Simulation summary

In3Se4 (space group R-3m) (wavelength: 633, thickness: 10) was studied in r2SCAN+rVV10, where its lowest principal plasma energy equals 1.20 eV, its intermediate principal plasma energy normalized to the largest equals 1, its spectral reflectance at 633 nm equals 25 %, its negative of the ratio of the real to the imaginary part of the permittivity at 633 nm equals 0.00, its color coordinate L* equals 60 and its a* equals -3.

Bi2 Cd1 O1 (space group Pmna) (wavelength: 633, thickness: 10) was studied in r2SCAN, where its lowest principal plasma energy equals 0.92 eV, its intermediate principal plasma energy normalized to the largest equals 0.62, its spectral reflectance at 633 nm equals 77 %, its negative of the ratio of the real to the imaginary part of the permittivity at 633 nm equals 0.77, its color coordinate L* equals 90 and its a* equals 0.00.

As1 Ge2 O6 (space group P4₂/mnm) was studied in r2SCAN, where its lowest principal plasma energy equals 1.08 eV, its intermediate principal plasma energy normalized to the largest equals 1, its solar absorptance α_s (flat surface) equals 71 %, its light transmittance τ_v of a layer of thickness 200 nm under daylight illumination equals 67 %, its negative of the ratio of the real to the imaginary part of the permittivity at 555 nm equals 0.00 and its spectral reflectance at 555 nm equals 11 %.

Within r2SCAN, Fe1 Mo1 O6 Sr2 (space group I4/m) is found to have a lowest principal plasma energy of 2.84 eV, an intermediate principal plasma energy normalized to the largest of 0.98, a solar absorptance α_s (flat surface) of 73 %, a light transmittance τ_v of a layer of thickness 10 nm under daylight illumination of 90 %, a negative of the ratio of the real to the imaginary part of the permittivity at 633 nm of 0.00 and a spectral reflectance at 633 nm of 10 %.

monoclinic TaS3 (space group P21/m) was studied in r2SCAN, where its lowest principal plasma energy equals 0.33 eV, its intermediate principal plasma energy normalized to the largest equals 0.19, its solar absorptance α_s (flat surface) equals 66 %, its light transmittance τ_v of a layer of thickness 10 nm under daylight illumination equals 45 %, its negative of the ratio of the real to the imaginary part of the permittivity at 633 nm equals 0.00 and its spectral reflectance at 633 nm equals 31 %.

Hf2 Mg1 N3 (space group Immm) was studied in r2SCAN, where its lowest principal plasma energy equals 4.58 eV, its intermediate principal plasma energy normalized to the largest equals 0.88, its solar absorptance α_s (flat surface) equals 44 %, its light transmittance τ_v of a layer of thickness 10 nm under daylight illumination equals 76 %, its negative of the ratio of the real to the imaginary part of the permittivity at 633 nm equals 0.00 and its spectral reflectance at 633 nm equals 39 %.

N2 Sc1 Ti1 (space group Fd3̄m) was studied in r2SCAN, where its lowest principal plasma energy equals 5.04 eV, its intermediate principal plasma energy normalized to the largest equals 1, its solar absorptance α_s (flat surface) equals 44 %, its light transmittance τ_v of a layer of thickness 200 nm under daylight illumination equals 1 %, its negative of the ratio of the real to the imaginary part of the permittivity at 555 nm equals 0.00 and its spectral reflectance at 555 nm equals 21 %.

Within PBEsol, Nb3 Pd1 (space group Cmmm) (wavelength: 555, thickness: 200) is found to have a lowest principal plasma energy of 4.81 eV, an intermediate principal plasma energy normalized to the largest of 0.84, a spectral reflectance at 555 nm of 64 %, a negative of the ratio of the real to the imaginary part of the permittivity at 555 nm of 0.37, a color coordinate L* of 84 and an a* of 2.